First-principles data

We ran PET-OMAD-S (machine-learned potential) on TiMo2Al9 (Fmmm) and found that its lowest optical phonon frequency at Γ (imaginary shown as negative) is -41.61 cm^-1.
We ran PBEsol on TaNbMoNi (F4̄3m, No. 216) and found that its lowest optical phonon frequency at Γ (imaginary shown as negative) is 146.0 cm^-1, its electron-phonon interaction constant lambda is 0.883 and its electronic mean free path at T = 300 K is 2.175 nm.
When Sc2Au3Ag (P4mm) is calculated with PBEsol, the lowest optical phonon frequency at Γ (imaginary shown as negative) is 70.24 cm^-1.
When TiPd7 (I4/mmm) (-1.2% biaxial strain in the (100) plane) is calculated with r2SCAN, the lowest optical phonon frequency at Γ (imaginary shown as negative) is 102.7 cm^-1.